DFT results

Task: estimate the DFT (PBEsol) result for GaAlIn2O6 (Pm, No. 6).
Answer: cell volume V 114.5 Å³, number of formula units Z 1 and volume per atom 11.45 Å³